Calculated properties

BiLa3Se2 [P-3m1] / BEEF-vdW / cell volume: 190.0 Å³ / number of formula units Z: 1 / volume per atom: 31.67 Å³
In2S6Ta3 [R32] / DFT-PBEsol / cell volume (hexagonal axes, Z = 3): 673.7 Å³
AlMnNiRh [Pmmm] / PET-OMat-S (machine-learned potential) / cell volume: 52.20 Å³ / number of atoms in the cell: 4
Br2ClZr [Cmcm] / r2SCAN+D3(BJ) / cell volume (Z = 4): 470.5 Å³